Compound	Space group	Method	Magnetic moment per formula unit [μB]
PbCoF8	Cmmm	r2SCAN+U	0.00